First-principles data

AgTeSe4 [P2/c] | hybrid DFT (HSE06) | calculated band gap with SOC: 0.00 eV
TaNb2B4 (011) surface [Immm], Nb-terminated, with B beneath and, on the other side, Ta-terminated, with Nb beneath | DFT (r2SCAN) | mean surface energy γ: 3.84 J/m² | average tensile surface stress (τ11 + τ22)/2: 3.6 N/m
NdCuGa3 [I4mm] | DFT (r2SCAN) (remark: metallic, and in good metals electrons carry most of the heat) | bulk-to-shear modulus ratio: 1.84 | speed of longitudinal sound waves: 4.57 km s⁻¹ | transverse elastic wave velocity vt: 2.56 km s⁻¹ | average sound velocity: 2.85 km s⁻¹ | Debye temperature θD: 322 K | minimal lattice thermal conductivity (k_min): 0.78 W m⁻¹ K⁻¹
huntite-type DyAl3(BO3)4 | DFT (r2SCAN) | Fröhlich coupling constant α for electrons: 5.89 | ⟨ħω_LO⟩: 69 meV
EuPdAl4Si2 [P4/mmm] | DFT (r2SCAN) | maximum ρλ over the transport axes: 34.8 ×10⁻¹⁶ Ω m² | degree of transport spin polarisation: -1 %
Heusler Rh2CuSn (111) surface [Fm-3m], Cu-terminated, with Rh beneath | DFT (r2SCAN) | vacuum work function: 4.4 eV
C15H15FN2OS [Cc] | r2SCAN + SOC | spin-splitting energy ΔE (VB): 0.00 meV | spin-orbit-induced spin splitting in the conduction band: 0.00 meV
AsTeSe3 [P21/m] | r2SCAN+rVV10 | 46 component of the elastic stiffness tensor in Voigt notation: -5.7 GPa
Y2ZrAlN [P4/mmm] | DFT (r2SCAN) | ε″ (interband, 3 eV): 14 | ε″ (interband, 5 eV): 5.8
C10H12Br4N2Pb [C2/m] | r2SCAN+rVV10 | average volume of nitrogen atoms by Bader partitioning: 13.0 Å³ | average volume of hydrogen atoms by Bader partitioning: 5.5 Å³ | average volume of lead atoms by Bader partitioning: 25.2 Å³ | average volume of carbon atoms by Bader partitioning: 10.0 Å³ | average volume of bromine atoms by Bader partitioning: 40.5 Å³
face-centered cubic Ti | DFT (PBEsol) | elastic constant C44: 60.25 GPa | ν_VRH: 0.350 | vL (polycrystal): 5.885 km s⁻¹ | S-wave velocity of the polycrystalline material: 2.827 km s⁻¹ | elastic Debye temperature θD: 371.1 K; vs expt.: Ti (P63/mmc): Poisson's ratio 0.321 (isotropic); Ti (hcp, P63/mmc): longitudinal speed of sound 6021 m/s (polycrystal), Debye temperature 430 K; Ti (phase not stated): transverse speed of sound 3125 m/s (polycrystal, 293 K, isotropic, unbounded solid)
BaFePdAs2 [P3m1] | DFT (r2SCAN) | largest local moment: 3.15 μB | volume magnetization μ0M: 0.00 T | abs((N_↑ − N_↓)/(N_↑ + N_↓)) at EF: 0.00 % | magnetic energy difference ΔE = E_other − EFM (lowest-energy other order): -215 meV per magnetic atom
CuAs2 [P21/c] | DFT (r2SCAN) | conduction-band effective mass: 0.23 m₀
Fe3SnC [Pm-3m] | PBEsol+DMFT | largest long-lived d-shell local moment in the paramagnetic state: 0.637 μB | max. d-shell μ_inst: 1.826 μB
Pb3Zn2Se2Te3 [R3m] | DFT (PBEsol) | volume per atom: 34 Å³/atom
MnGe2O6 [Pnnm] | hybrid DFT (HSE06) | total magnetic moment per atom: 0.0 Bohr magnetons per atom